First-principles data

Calculations on a (010) slab of orthorhombic In2 Mg2 O5 (Pbam, orthorhombic) with DFT-r2SCAN yield a valence band maximum below the vacuum level of 6.39 eV.